Computed values

PET-MAD-S 1.6 (machine-learned potential) run on In6GaP2Sb5 (R3m) finished: unit-cell volume (hexagonal axes) = 1319 Å³, number of atoms in the cell = 42